| crystal | symmetry | theory | remark | result |
|---|---|---|---|---|
| Mg₂Rb₃Br₂Cl₅ | I4/mmm, tetragonal | r2SCAN+rVV10 | - | unit-cell volume (Z = 2) 663.6 Å³ |
| CeTe₂Br₂ | C2/m, monoclinic | r2SCAN+rVV10 | - | cell volume V 700.6 Å³; number of atoms in the cell 20 |
| AgCuCs₆O₂ | P6̄m2, hexagonal | GGA-PBEsol | - | unit-cell volume 379.3 Å³; number of formula units Z 1 |
| CrNiCsF₆ | Imma, orthorhombic | PBE+U | - | volume of the conventional unit cell (Z = 4) 574.2 Å³ |
| PI4Cl3 | P-1 | r2SCAN+D4 | - | cell volume V (Z = 2) 620.3 Å³; volume per atom 38.77 Å³ |
| ordered PbHf₀.₂₅Ti₀.₇₅O₃ | I4mm, tetragonal | HSE | - | cell volume (40 atoms) 544.4 Å³ |
| PbCoSc₂ | P4/mmm, tetragonal | r²SCAN | doubtful: it relaxed to a cell whose proportions differ from the given one's by over 8% | cell volume V (Z = 1) 80.03 Å³ |
| VMoGe4 | Cmmm | r²SCAN | - | cell volume (Z = 2) 177.4 Å³ |
| L21 TiCo₂Si | - | r²SCAN | - | volume of the unit cell (Z = 4) 186.6 Å³ |
| Cd₂GeSe₄ | I4̄, tetragonal | HSE | - | conventional cell volume (14 atoms) 383.9 Å³ |
| CuPdTe4 | P2/m | r²SCAN | - | volume of the unit cell (6 atoms) 147.5 Å³; volume per atom 24.58 Å³ |
| AlTeBr₃Cl₄ | P3̄, trigonal | r2SCAN+D4 | - | volume of the unit cell (18 atoms) 567.7 Å³ |
| NaKTe | Pnma, orthorhombic | r²SCAN | - | unit-cell volume 407.8 Å³; number of atoms in the cell 12 |
| PtCs₂F₄ | P4/mmm, tetragonal | r2SCAN+rVV10 | - | unit cell volume 165.4 Å³; number of atoms in the cell 7 |
| CoLaO₃ | R3̄c, rhombohedral | r2SCAN+U | - | conventional cell volume (hexagonal axes) 344.1 Å³; number of atoms in the cell 30 |
| TlFeB₂O₆ | R3̄, rhombohedral | r²SCAN | - | cell volume (hexagonal axes, 30 atoms) 305.7 Å³; volume per atom 10.19 Å³ |
| Ni8Pt | Immm | r²SCAN | - | unit cell volume (18 atoms) 201.6 Å³ |
| FeVBC | Pnma, orthorhombic | GGA-PBE | - | unit cell volume (Z = 4) 133.6 Å³ |
| AuRhMn₂ | I4/mmm, tetragonal | r²SCAN | - | unit cell volume (Z = 2) 118.9 Å³; volume per atom 14.86 Å³ |
| Bi₈Se₉ | R3̄m, rhombohedral | r2SCAN+D3(BJ) | - | unit-cell volume (hexagonal axes, 51 atoms) 1518 Å³ |
| HfZr2VTe8 | P2/m | HSE06+D3(BJ) | - | cell volume 323.4 Å³; number of atoms in the cell 12 |
| InFe₂Sc | Fm3̄m, cubic | LDA | doubtful | cell volume V (Z = 4) 225.5 Å³; volume per atom 14.09 Å³ |
| Cd₃Mg₃SSe₅ | Cm, monoclinic | PBEsol+D3(BJ) | - | unit cell volume 626.6 Å³; number of formula units Z 2 |
| Ta₂O₅ | Pbam, orthorhombic | PET-OMat-S (machine-learned potential) | - | conventional cell volume 254.4 Å³; number of atoms in the cell 14 |